Q: What does PBE0 give for BaCd₂WO₆ (R3)?
A: The total spin moment is 0.00 μB per formula unit.

Q: What does r²SCAN give for SrAl3B (Amm2)?
A: The total magnetic moment is 0.00 μB per formula unit.